Calculated properties

Calculations on Fe2Rb3Br2Cl7 (C2/m) with r²SCAN+U+rVV10 yield a unit-cell volume of 749.6 Å³ and a number of formula units Z of 2. Calculations on InGeI3 (Cmcm) with hybrid DFT (HSE06) yield a volume of the unit cell (20 atoms) of 744.0 Å³. With DFT (r2SCAN), we obtain for ThAg2P2 (P-3m1) a unit-cell volume of 105.3 Å³, a number of atoms in the cell of 5 and a volume per atom of 21.07 Å³. Calculations on CaInAsO (P63mc) with SevenNet-0 (machine-learned potential) yield a unit cell volume of 177.4 Å³ and a number of atoms in the cell of 8. Calculations on Hf4ZrC5 (Immm) with rev-vdW-DF2 yield a unit cell volume (20 atoms) of 250.7 Å³ and a volume per atom of 12.54 Å³. Calculations on AlSb (F-43m) with vdW-DF2 yield a conventional cell volume (Z = 4) of 256.0 Å³. With DFT (LDA), we obtain for PbGeSeTe (R3m) a cell volume V (hexagonal axes, 12 atoms) of 316.8 Å³. With r²SCAN+rVV10, we obtain for AuAc3SiSe7 (P63) a volume of the unit cell of 661.9 Å³ and a number of formula units Z of 2. Calculations on PuCs2Br4F2 (P-1) with r²SCAN+U yield a cell volume V of 304.8 Å³ and a number of atoms in the cell of 9. With PET-MAD-S 1.6 (machine-learned potential), we obtain for Nb4TaZrN6 (P3m1) a unit cell volume (12 atoms) of 130.6 Å³ and a volume per atom of 10.88 Å³. With r²SCAN+rVV10, we obtain for InAgSeS (Cc) a cell volume V (Z = 4) of 412.3 Å³. With DFT (r2SCAN), we obtain for BiAlGaSb (Cc) a unit-cell volume of 489.5 Å³, a number of atoms in the cell of 16 and a volume per atom of 30.60 Å³. Calculations on Bi2CeAg3 (P-3m1) with PET-OMat-S (machine-learned potential) yield a conventional cell volume of 151.3 Å³ and a number of formula units Z of 1. Calculations on NiCu5 (C2/m) with PET-OMAD-S (machine-learned potential) yield a unit cell volume (Z = 2) of 133.3 Å³. Calculations on MgCdZn2Si2O8 (C2/m) with DFT (r2SCAN) yield a cell volume V of 285.1 Å³ and a number of formula units Z of 2. With DFT (r2SCAN), we obtain for half-Heusler CoVGe a volume of the unit cell of 163.5 Å³ and a number of atoms in the cell of 12.